At the DFT (LDA) level, a sheet of BN (space group P-6m2) (4 layers) shows a cleavage energy of 0.19 J/m^2.
According to r²SCAN+rVV10, PtGeSe (space group Pmn2₁) has a mass density of 10.11 g/cm3, a formation energy with respect to competing phases of 43 meV/atom, an E_coh per atom of 4.88 eV atom⁻¹ and an electronic DOS g(E_F) of 0.05 per eV per atom. Experiment gives PtGeSe (orthorhombic, Pca21) a density of 10.52 g/cm³ (X-ray density).
According to PET-MAD-S 1.6 (machine-learned potential), Ca₃AsCl₃ (space group Pm3̄m) (on the lattice of Ca3PCl3) has a Hill-averaged shear modulus G_H of 29.88 GPa, an isotropic Young's modulus in the Voigt–Reuss–Hill (VRH) scheme of 73.33 GPa, a C11 of 107.4 GPa, a C12 of 13.51 GPa, a C44 of 21.90 GPa and a Poisson's ratio (Hill) of 0.227.
At the DFT-PBEsol level, ordered RbBr₀.₂₅Cl₀.₇₅ (space group Pm3̄m) shows an atomic volume of 36.4 A^3/atom.